{"compound": "AlGaO₃", "space_group": "R3c", "method": "MACE-MPA-0+D3(BJ) (machine-learned potential)", "unit-cell volume (hexagonal axes) [Å³]": 274.5, "number of atoms in the cell": 30}